Simulation summary

Crystal & Space group & Theory & Result \\
\hline
Li$_{2}$MnGe & F-43m & r2SCAN & volume of the unit cell 236.8 Å³; number of formula units Z 4 \\
TaNbP$_{2}$ & Cm & LDA & volume of the unit cell 243.8 Å³; number of formula units Z 4 \\
Ca$_{2}$MgS$_{3}$ & Immm & SevenNet-0 (machine-learned potential) & volume of the unit cell 258.9 Å³; number of atoms in the cell 12 \\
C$_{24}$H$_{12}$B$_{2}$N$_{4}$S$_{4}$ & P-1 & HSE06+D3(BJ) & volume of the unit cell (Z = 1) 563.4 Å³ \\
YPdZnGe$_{2}$ & I-4m2 & r2SCAN & volume of the unit cell 179.7 Å³; number of formula units Z 2 \\
Sc$_{10}$Mg$_{5}$B$_{12}$F$_{3}$ & P31m & r2SCAN & volume of the unit cell 414.6 Å³; number of formula units Z 1 \\
ScTa$_{2}$Zn$_{6}$ & P6/mmm & r2SCAN & volume of the unit cell 139.6 Å³; number of formula units Z 1 \\
TaNb$_{3}$As$_{4}$O$_{20}$ & Pm & SevenNet-0+D3(BJ) (machine-learned potential) & volume of the unit cell (28 atoms) 454.8 Å³ \\
YS2 & P21/c & HSE06 & volume of the unit cell (Z = 4) 240.1 Å³ \\
YZnFeO$_{6}$ & P312 & SevenNet-l3i5 (machine-learned potential) & volume of the unit cell (9 atoms) 106.9 Å³; volume per atom 11.88 Å³ \\
ordered Mg$_{0.5}$Zn$_{0.5}$O & Pmc2$_{1}$ & PBE & volume of the unit cell (8 atoms) 98.18 Å³ \\
AgInSn$_{2}$ & P-3m1 & WC & volume of the unit cell 103.4 Å³; number of atoms in the cell 4; volume per atom 25.84 Å³ \\
ordered Sn$_{0.5}$Si$_{0.5}$O$_{2}$ & C222$_{1}$ & r2SCAN & volume of the unit cell 386.4 Å³; number of atoms in the cell 24; volume per atom 16.10 Å³ \\
Au$_{3}$Ag$_{3}$Al$_{2}$ & P-62m & PBEsol & volume of the unit cell (Z = 1) 131.9 Å³; volume per atom 16.49 Å³ \\
Ta2PdPt6 & C2/m & r2SCAN & volume of the unit cell (Z = 2) 280.6 Å³ \\
TaNbInC & P-3m1 & r2SCAN & volume of the unit cell 125.4 Å³; number of formula units Z 2 \\
K$_{2}$FeMo$_{2}$O$_{8}$·2H$_{2}$O & P-1 & r2SCAN+U & volume of the unit cell (Z = 1) 253.8 Å³ \\
CSi3 & R3m & r2SCAN & volume of the unit cell (hexagonal axes, Z = 3) 176.5 Å³; volume per atom 14.71 Å³ \\
Ra$_{2}$ScTaO$_{6}$ & Fm-3m & r2SCAN & volume of the unit cell (Z = 4) 578.8 Å³ \\
LaCo6As2 & P4/mmm & PET-OMat-S (machine-learned potential) & volume of the unit cell (Z = 1) 131.9 Å³ \\
SnGe & F-43m & PBE & volume of the unit cell 244.1 Å³; number of formula units Z 4 \\
SnSe (tin monoselenide) & Pm-3m & SCAN+rVV10 & volume of the unit cell (2 atoms) 48.85 Å³; volume per atom 24.42 Å³ \\
Li$_{6}$BeGeSi & P-6m2 & r2SCAN & volume of the unit cell 121.4 Å³; number of formula units Z 1; volume per atom 13.49 Å³ \\
GeSi3 & P2/m & PET-MAD-S 1.6 (machine-learned potential) & volume of the unit cell (8 atoms) 166.2 Å³ \\
NiSe (nickel(II) selenide) & P4$_{2}$/mmc & r2SCAN & volume of the unit cell (Z = 2) 74.08 Å³ \\
Mg$_{3}$VCl$_{8}$ & R-3m & r2SCAN+U+rVV10 & volume of the unit cell (hexagonal axes, 36 atoms) 793.1 Å³ \\
AgLaO2 & R-3m & r2SCAN+D3(BJ) & volume of the unit cell (hexagonal axes) 230.1 Å³; number of atoms in the cell 12 \\
HgIrLi$_{2}$ & I4/mmm & PBEsol & volume of the unit cell (Z = 2) 117.0 Å³ \\
HIO & Pnma & r2SCAN+rVV10 & volume of the unit cell 253.8 Å³; number of formula units Z 4 \\
YbTiWO$_{6}$ & P4mm & PBEsol & volume of the unit cell (Z = 1) 112.2 Å³ \\
TiNbSi$_{4}$C$_{6}$ & Pmm2 & HISS & volume of the unit cell (12 atoms) 134.4 Å³; volume per atom 11.20 Å³ \\
VMoSi$_{2}$ & Pmmm & SCAN & volume of the unit cell (4 atoms) 53.79 Å³ \\